- Bi2O3 (R-3c): r2SCAN shifted to the HSE06 gap refractive index at 589 nm (across c) 2.61, refractive index at 589 nm (along c) 2.57 [experiment: Bi2O3 (P21/c): refractive index = 2.48 (at 580 nm), refractive index = 2.45 (at 589 nm)]
- Sr2AlPaO6 (P21/c): r2SCAN shifted to the HSE06 gap refractive index at 589 nm (along b) 1.93, refractive index at 589 nm (at 16° from c) 1.93, refractive index at 589 nm (at 19° from a) 1.94
- ScNpO4 (Cmmm): r2SCAN shifted to the HSE06 gap refractive index at 589 nm (along a) 2.23, refractive index at 589 nm (along b) 2.02, refractive index at 589 nm (along c) 2.47
- C20H26CdN4O12S2 (P-1): r2SCAN+rVV10 shifted to the HSE06 gap refractive index at 589 nm (at 14° from a) 1.56, refractive index at 589 nm (at 23° from b) 1.83, refractive index at 589 nm (at 38° from c) 1.93
- NdZnAsO (P4/nmm): r2SCAN shifted to the HSE06 gap refractive index at 589 nm (across c) 3.35, refractive index at 589 nm (along c) 3.05
- LaUO4 (R-3m): r2SCAN+U shifted to the HSE06 gap refractive index at 589 nm (across c) 2.24, refractive index at 589 nm (along c) 2.27
- C10H10Br2Cl4N2O2U (C2/m): r2SCAN shifted to the HSE06 gap + spin-orbit coupling refractive index at 589 nm (at 41° from a) 1.60, refractive index at 589 nm (along b) 1.78, refractive index at 589 nm (at 29° from c) 1.92
- K5Y2Si4O13F (P21/m): r2SCAN shifted to the HSE06 gap refractive index at 589 nm (at 37° from c) 1.61, refractive index at 589 nm (at 34° from a) 1.62, refractive index at 589 nm (along b) 1.63
- V(C4O4)F·2H2O (P21/c): r2SCAN+U+rVV10 shifted to the HSE06 gap refractive index at 589 nm (at 23° from a) 1.57, refractive index at 589 nm (along b) 1.89, refractive index at 589 nm (at 37° from c) 2.07
- Rb2TeSe2 (Cmc21): r2SCAN+rVV10 shifted to the HSE06 gap refractive index at 589 nm (along a) 3.94, refractive index at 589 nm (along b) 2.24, refractive index at 589 nm (along c) 3.02
- Tl3Pm2ErTe6 (C2/m): r2SCAN+rVV10 shifted to the HSE06 gap refractive index at 589 nm (along b) 3.56, refractive index at 589 nm (at 4° from a) 3.56, refractive index at 589 nm (nearly perpendicular to the ab plane) 3.59
- Rb4CuAuP2 (C2/m): r2SCAN+rVV10 shifted to the HSE06 gap refractive index at 589 nm (along b) 2.45, refractive index at 589 nm (at 25° from a) 2.98, refractive index at 589 nm (at 24° from c) 3.46